PBE predicts that cubic Rb2Se has an enthalpy of formation of -1.1 eV per atom.